{"formula": "SnI2Cl2", "sg": "C2/c", "case": "(31-1) surface", "xc": "r2SCAN+rVV10", "remark": "perhaps lowered by a distortion", "surface energy σ [J/m2]": 0.1}
{"formula": "SbSBr", "sg": "Pnma, No. 62", "xc": "DFT-PBE", "remark": "it relaxed far from the starting structure", "calculated bandgap energy [eV]": 1.7, "experimental value": "optical gap = 2.2 eV (approximate, light absorption)"}
{"formula": "CrNiTe4", "sg": "C2/m, No. 12", "xc": "r2SCAN+rVV10", "B0 [GPa]": 40}
{"formula": "AcBrCl2", "sg": "Pm, No. 6", "xc": "r2SCAN+rVV10", "calculated direct band gap [eV]": 5.09, "calculated energy gap including spin-orbit interaction [eV]": 4.96}
{"formula": "La3CdAlS7", "sg": "P63", "case": "neutral Li interstitial, 24-atom cell", "xc": "WC", "calculated largest energy gap near the Fermi level [eV]": 2.219, "calculated occupied-unoccupied gap [eV]": 0.000}
{"formula": "GaRuCl6", "sg": "R-3, No. 148", "case": "+3% (0001) biaxial strain", "xc": "DFT-PBEsol", "net magnetization [μB per atom]": 0.1}
{"formula": "ZnTi2Ge3", "sg": "Amm2, No. 38", "xc": "DFT-PBEsol", "elastic Debye temperature θD [K]": 452.4}
{"formula": "Y8Si11", "sg": "Imm2", "case": "(011) surface, ending in Si over Y", "xc": "DFT-r2SCAN", "workfunction [eV]": 3.6}